formula  space group  method  wavelength (dip in reflectance) [nm]  reflectance (dip in reflectance) [%]
La-Pd-In compound La2Pd2In  Immm  r2SCAN  390  38
Tl2PtI5  Fmmm  r2SCAN+rVV10  500  18
Sc-Ti-Pd-Pt compound ScTiPdPt  F-43m  r2SCAN  480  23
Sc6IrSe2 (scandium iridium selenide)  P-62m  r2SCAN  440  35
La-Mg-Pd-Sn compound La2MgPd4Sn3  P-4m2  r2SCAN  440  30
K3Cu2PdBr9  P-3m1  r2SCAN+U+rVV10  420  2
Pd-Pt-Al compound PdPtAl2  Fm-3m  r2SCAN  490  22
CoGe (cobalt germanide)  P6_3/mmc  r2SCAN  440  36
Sc-Mg-Pd compound ScMg2Pd  F-43m  r2SCAN  500  41
Mg-Au-Bi compound Mg4AuBi  P4/mmm  r2SCAN  630  37
Y2MgPt4Si3 (yttrium magnesium platinum silicide)  P-4m2  r2SCAN  410  33
Zr3C2Bi  P6_3/mmc  r2SCAN  480  40
CuZnSb2 (copper zinc antimonide)  Amm2  r2SCAN  400  43
Ag3PdF8 (silver palladium fluoride)  R-3m  r2SCAN  620  15
LaFe6Si6 (lanthanum iron silicide)  P6/mmm  r2SCAN  650  47
BaMgGe (barium magnesium germanide)  P4/nmm  r2SCAN  440  46
Sc-Zr-In compound Sc5ZrIn4  P4/mmm  r2SCAN  650  47
Mg3Sb  I4/mmm  r2SCAN  440  58
Mg-Ni-Cu-In compound MgNiCuIn  F-43m  r2SCAN  630  35
Y-Ag-Au compound Y2AgAu2  P4/mbm  r2SCAN  440  35
V4ZnC3  P63/mmc  r2SCAN  460  48
Pt-Au-Sn compound PtAuSn4  P4/mmm  r2SCAN  420  52
Zr-Au compound ZrAu  P4/nmm  r2SCAN  700  48
Sr-Ag-In compound SrAgIn3  I4mm  r2SCAN  540  56